With DFT (r2SCAN), we obtain for Heusler HfPd$_{2}$Sn a unit cell volume (16 atoms) of 282.2 Å³ and a volume per atom of 17.64 Å³.
With hybrid DFT (HSE06), we obtain for P1 Pd2 Sn1 Sr1 (I4mm) a unit cell volume of 205.5 Å³ and a number of atoms in the cell of 10.
Calculations on Cu1 Ir1 (P4/mmm) with DFT-PBEsol yield a unit cell volume (2 atoms) of 25.82 Å³ and a volume per atom of 12.91 Å³.
With r2SCAN+rVV10, we obtain for AlSb2Se2Cl4 (P-1) a unit cell volume of 1043 Å³, a number of formula units Z of 4 and a volume per atom of 28.97 Å³.
With PBEsol+D3(BJ), we obtain for Au1 Ca1 P1 Sr1 (Cm) a unit cell volume (Z = 4) of 425.8 Å³.
With r2SCAN+rVV10, we obtain for Ba1 Ga1 N5 P2 (P2$_{1}$2$_{1}$2$_{1}$) a unit cell volume (36 atoms) of 458.3 Å³ and a volume per atom of 12.73 Å³.
With hybrid DFT (HSE06), we obtain for Al1 Ga5 P4 Sb2 (Pmm2) a unit cell volume of 275.9 Å³, a number of formula units Z of 1 and a volume per atom of 22.99 Å³.
With DFT (r2SCAN), we obtain for Ta3NbGa2B2 (Cm) a unit cell volume of 239.0 Å³ and a number of formula units Z of 2.